Crystal & Symmetry & Case & Theory & Mean U by linear response [eV] & Mean V to the ligands by linear response [eV] & D share of the valence-band top by PBEsol+U+V [%] \\
\hline
FeO$_4$Sb & I4$_1$md, no. 109 & element: Fe & PBEsol+U+V & 6.32 & 1.14 & 11 \\
CoF$_4$Li & P2$_1$/c, no. 14 & element: Co & PBEsol+U+V & 5.67 & 0.98 & 18 \\
Cl$_3$FeOZn & Pmm2, no. 25 & element: Fe & PBEsol+U+V & 5.77 & 0.71 & 4 \\